{"formula": "hexagonal ZnSrSi", "sg": "P63/mmc", "case": "conduction electrons", "xc": "HSE06 + spin-orbit coupling", "absolute Seebeck coefficient S(T = 300 K) at doping level N = 1e+18 cm⁻³ [μV K⁻¹]": -10, "absolute Seebeck coefficient S(T = 300 K) at doping level N = 1e+19 cm⁻³ [μV K⁻¹]": -11, "absolute Seebeck coefficient S(T = 300 K) at doping level N = 1e+20 cm⁻³ [μV K⁻¹]": -17, "absolute Seebeck coefficient S(T = 300 K) at doping level N = 1e+21 cm⁻³ [μV K⁻¹]": -28}
{"formula": "rhombohedral TaFeMg2O6", "sg": "R3", "xc": "HSE06 hybrid DFT", "maximum absolute site-projected moment within Fe spheres [Bohr magnetons]": 3.99, "maximum absolute site-projected moment within O spheres [Bohr magnetons]": 0.13}
{"formula": "triclinic CoSb2F12", "sg": "P-1", "xc": "r²SCAN+U+rVV10", "V/N [Å3/atom]": 13}
{"formula": "BaLa2NiO5", "sg": "Immm", "xc": "r²SCAN+U", "highest spin moment in any atom-centred sphere [Bohr magnetons]": 1.62}
{"formula": "hexagonal Sn6Mn6Sm (11-22)", "sg": "P6/mmm", "xc": "r2SCAN meta-GGA", "surface energy per unit area [J/m²]": 1.0}
{"formula": "Ba2CaWO6", "sg": "I4/m", "case": "N on O's site, site 4e at 0 0 0.27", "xc": "r²SCAN with HSE06 band edges", "(+3/+2) CTL below the CBM [eV]": 3.71, "(+2/+1) CTL above the VBM [eV]": 1.63, "(+2/+1) CTL below the CBM [eV]": 2.69, "(+1/−1) CTL above the VBM [eV]": 1.85, "(+1/−1) CTL below the CBM [eV]": 2.48}
{"formula": "Pbcn FeAl3Si2(001) on Pm-3m KMnF3(100)", "xc": "r²SCAN+rVV10", "d_min (film–substrate) [Å]": 1.79, "interface dipole potential [eV]": 0.196}
{"formula": "orthorhombic Bi2SrTe4", "sg": "Cmcm", "xc": "r²SCAN+rVV10", "energy above the convex hull [meV per atom]": 74, "cohesion energy [eV per atom]": 3.14, "mass density [g/cm^3]": 6.75, "formation energy E_f calculated with spin–orbit coupling (SOC) [eV per atom]": -0.633}
{"formula": "monoclinic TeSeO4", "sg": "Cc", "case": "Al-for-Te substitution (Al_Te), growth conditions giving the lowest defect formation energy", "xc": "r²SCAN with HSE06 band edges", "remark": "further charges may be stable", "formation energy (EF = Eg/2) [eV]": 0.66}
{"formula": "orthorhombic ZnRb3Br5", "sg": "Pnma", "xc": "r²SCAN+rVV10", "m*_DOS (electrons) [m_e]": 0.38, "effective DOS Nc (T = 300 K) [cm^-3]": 5.8e+18, "spacing of the two lowest CBs [eV]": 0.73, "hole effective mass [m_e]": 5.1, "hole DOS effective mass [m_e]": 4.5, "300 K effective density of valence-band states NV [cm^-3]": 2.4e+20}
{"formula": "tetragonal InAu2Y5", "sg": "I4/mcm", "xc": "r2SCAN meta-GGA", "bulk resistivity times mean free path along the axis where the product is largest [×10⁻¹⁶ Ω m²]": 24.8, "charge-current spin polarization Pj [%]": -7}
{"formula": "PtTeBr2", "sg": "P-1", "xc": "r²SCAN+rVV10", "elastic modulus c45 [GPa]": 0.1, "elastic modulus c46 [GPa]": 6.6, "elastic modulus c56 [GPa]": -4.5}
{"formula": "hexagonal Au3Pd2Sc3", "sg": "P-62m", "xc": "r2SCAN meta-GGA", "magnitude of the Pd quadrupole coupling constant [MHz]": 214, "highest NQR transition frequency for Pd [MHz]": 64.2}
{"formula": "tetragonal AuNb7", "sg": "P4/mmm", "case": "at a pressure of 16 GPa", "xc": "DFT (PBEsol)", "remark": "without LO-TO splitting", "maximum zone-center phonon frequency (no LO-TO splitting) [cm-1]": 273}
{"formula": "orthorhombic WIr2O6", "sg": "Pna21", "xc": "B3LYP", "V/N [Å3/atom]": 11}
{"formula": "trigonal Ni2MgGe2 (11-20)", "sg": "P-3m1", "xc": "RPBE", "RPBE ΔE_ads(*H) [eV]": -0.05}
{"formula": "hexagonal CdPbSSe", "sg": "P63mc", "xc": "HSE06 hybrid DFT", "remark": "without LO-TO splitting", "maximum zone-center phonon frequency (no LO-TO splitting) [cm-1]": 280}
{"formula": "monoclinic ordered Y3Mg1.5Zn0.5", "sg": "P21/m", "xc": "r2SCAN meta-GGA", "Js [T]": 0.054, "degree of spin polarisation at the Fermi energy [%]": 5}
{"formula": "monoclinic NaSb", "sg": "P21/c", "xc": "r2SCAN meta-GGA", "theoretical bandgap [eV]": 0.7, "experiment": "band gap 0.8 eV (monoclinic, approximate)"}
{"formula": "tetragonal Np2SrK2O7", "sg": "I4/mmm", "xc": "r2SCAN meta-GGA", "absolute local spin moment on Np including SOC [Bohr magnetons]": 1.61}
{"formula": "NiAs-type BaO (11-24)", "case": "BaO termination above BaO, from the bulk band edges", "xc": "HSE06 hybrid DFT", "E_vac − E_VBM [eV]": 3.8, "experiment": "BaO (Fm-3m): surface ionisation energy 5 eV (photoemission threshold)"}
{"formula": "trigonal FeCmTeO6", "sg": "P-31c", "xc": "HSE06 hybrid DFT", "largest site-projected moment magnitude in the curium atomic spheres [Bohr magnetons]": 6.48, "maximum absolute site-projected moment within Fe spheres [Bohr magnetons]": 4.06}
{"formula": "cubic Te", "sg": "Pm-3m", "xc": "r²SCAN+rVV10", "compression modulus [GPa]": 57, "experiment": "Te (P3121): bulk modulus 24 GPa"}
{"formula": "hexagonal Os (0001) contact to tetragonal K2HgO2 (110)", "xc": "r²SCAN+rVV10 with HSE06 band edges", "remark": "this method failed a lab check: a barrier's change between two metals on one substrate", "electron barrier height [eV]": 0.44, "hole barrier height [eV]": 2.85}
{"formula": "CdMnVO5", "sg": "Pbam", "xc": "r2SCAN meta-GGA", "largest site-resolved magnetic moment [Bohr magnetons]": 3.07, "Js [T]": 0.00, "energy of the lowest non-ferromagnetic order relative to the ferromagnetic state [meV per magnetic atom]": -86}
{"formula": "Ga2Ti2O7", "sg": "P21/c", "case": "Sc on Ti's site", "xc": "the study of a defect (r²SCAN, against HSE06's band edges)", "defect formation energy for a midgap Fermi level, minimized over the allowed atomic chemical potentials [eV]": 0.88}
{"formula": "monoclinic GaCoY4", "sg": "C2/c", "xc": "r2SCAN meta-GGA", "shear modulus of elasticity [GPa]": 19.9, "modulus of elasticity [GPa]": 52.6, "Poisson's ratio": 0.32, "mass density [g/cm^3]": 5.13, "bulk modulus [GPa]": 47.7, "universal anisotropy": 3.6}
{"formula": "Pt7Ni", "sg": "Fm-3m", "xc": "HSEsol", "remark": "doubtful: the run may have ended in a false, metastable or unconverged electronic or spin state", "N(E) within ~0.2 eV of EF [states/eV per atom]": 0.743, "spin polarisation in the vicinity of the Fermi level [%]": -45.50, "largest atomic spin magnetic moment [Bohr magnetons]": 1.258}
{"formula": "beta-VAgO3", "sg": "C2/m", "xc": "r2SCAN meta-GGA", "energy spacing of the two uppermost valence bands [eV]": 0.00}
{"formula": "tetragonal Al2NiCo", "sg": "P4/mmm", "xc": "r2SCAN meta-GGA", "mean imaginary part of the interband dielectric function from 800 to 2500 nm": 8.7}
{"formula": "monoclinic GaK3H2F4", "sg": "C2/m", "xc": "B3PW91", "theoretical smallest direct gap [eV]": 7.605}
{"formula": "tetradymite-type Sb2SeTe2", "case": "Ca-for-Sb substitution (Ca_Sb), 1 in every 14 substituted", "xc": "DFT-LDA", "remark": "doubtful: it includes the strain energy of another functional's geometry", "substitutional energy [eV]": -2.8}